{"formula": "ScSbO3", "sg": "R-3", "xc": "optB86b-vdW", "cell volume (hexagonal axes, Z = 6) [Å³]": 483.9, "volume per atom [Å³]": 16.13}
{"formula": "TlTaF6", "sg": "R-3m", "xc": "LDA", "cell volume (hexagonal axes) [Å³]": 361.1, "number of formula units Z": 3}
{"formula": "CsBrF", "sg": "I4/mmm", "xc": "SevenNet-l3i5 (machine-learned potential)", "conventional cell volume (12 atoms) [Å³]": 395.8}
{"formula": "Ba5Al9", "sg": "R-3m", "xc": "PBE", "cell volume (hexagonal axes) [Å³]": 1178, "number of atoms in the cell": 42}
{"formula": "vanadium(III) oxyfluoride", "sg": "R-3m", "xc": "PBEsol", "unit-cell volume (hexagonal axes) [Å³]": 170.9, "number of formula units Z": 6, "volume per atom [Å³]": 9.495}
{"formula": "Rh3B7O13Br", "sg": "F-43c", "xc": "HSE06", "conventional cell volume [Å³]": 1768, "number of atoms in the cell": 192}
{"formula": "NaMoO3", "sg": "Pm-3m", "xc": "PW91", "cell volume (5 atoms) [Å³]": 59.04}
{"formula": "ZrSnSe4", "sg": "P-4m2", "xc": "PET-OMat-S (machine-learned potential)", "volume of the conventional unit cell (6 atoms) [Å³]": 154.8, "volume per atom [Å³]": 25.81}